DFT results

Calculations on antifluorite Rb2Se in Fm-3m with HSE yield a calculated least direct gap of 3.06 eV. With HSE, we obtain for Al2TeS4 in C2/m a calculated least direct gap of 2.34 eV. With HSE, we obtain for Li3Sc(BO3)2 in P-3 a calculated least direct gap of 7.01 eV. Calculations on K2CdSnS4 in C2 with GGA-PBEsol yield a calculated least direct gap of 1.89 eV. Calculations on Hf4Sb2O13 in Ima2 with r²SCANh yield a calculated least direct gap of 2.24 eV, a calculated band gap with spin-orbit coupling of 2.18 eV, a density of 9.33 g/cm³ and an energy above competing phases of 33 meV/atom. Calculations on BaHgGeSe4 in Ama2 with HSE yield a calculated least direct gap of 2.12 eV. Experimentally, BaHgGeSe4 (Ama2) has a band gap of 2.49 eV (orthorhombic). With HSE, we obtain for Te8IBr in P1 a calculated least direct gap of 1.15 eV. Calculations on arsenolite (As4O6) with HSE06+D3 yield a calculated least direct gap of 5.49 eV, a density of 4.06 g/cm³ and an energy above competing phases of 7 meV/atom. When it is measured, the band gap is 4.0 eV (senarmontite type) and the density is 3890 kg/m³ (cubic (arsenolite)). Calculations on Cs2NiAs4 in Cccm with HSE yield a calculated least direct gap of 0.77 eV. With r²SCAN, we obtain for Na3CoO4 in P-1 a calculated least direct gap of 0.38 eV. With HSE, we obtain for LiSiAsTe in Pca21 a calculated least direct gap of 2.32 eV. Calculations on Na2MgGe5 in I-42d with HSE yield a calculated least direct gap of 1.30 eV. With HSE, we obtain for Hg3PtSe2F6 in P-3m1 a calculated least direct gap of 3.06 eV. With r²SCAN+D4, we obtain for TaSbO3 in C2/m a calculated least direct gap of 1.08 eV. Calculations on AgAsS2 in Cm with GGA-PBE yield a calculated least direct gap of 0.87 eV. As measured, AgAsS2 (phase not stated) has a smallest direct gap of 2.14 eV (293 K, photoconductivity spectral maximum). Calculations on SrH2 in I4/mmm with HSE yield a calculated least direct gap of 2.69 eV, a density of 3.62 g/cm³ and an energy above competing phases of 199 meV/atom. Measurements on SrH2 (distorted PbCl2 type, Pnma) find a density of 3.27 g/cm³. With HSE, we obtain for Rb3VO2S2 in Fmm2 a calculated least direct gap of 3.32 eV. Calculations on YAcF6 in P21/m with r²SCAN+rVV10 yield a calculated least direct gap of 8.26 eV. Calculations on KLiCdO2 in P21/c with HSE yield a calculated least direct gap of 2.94 eV. Calculations on Si4OCl4 in Amm2 with HSE yield a calculated least direct gap of 2.03 eV. Calculations on KPtO(BO3) in P21/m with HSE yield a calculated least direct gap of 1.96 eV. With HSE, we obtain for Cu6TaVS8 in P-4m2 a calculated least direct gap of 2.35 eV. With HSE, we obtain for Li4CaCdO4 in P-3m1 a calculated least direct gap of 4.33 eV. Calculations on Bi2O2(C4O4) in C2/m with HSE yield a calculated least direct gap of 3.42 eV.